HSE06+D3 run on LuBi₃O₄Se₂ (Cm) finished: heat of formation = -1.60 eV atom⁻¹